First-principles data

Crystal & Space group & System & Theory & Result \\
\hline
BaBS3 & P21/c & (101) surface & DFT (r2SCAN) & surface energy 0.36 J/m² \\
La$_{2}$ReOs$_{2}$B$_{5}$ & No. 5 & - & DFT (r2SCAN) & quadrupole coupling size (Re) 2546 MHz; highest NQR line (Re) 732 MHz \\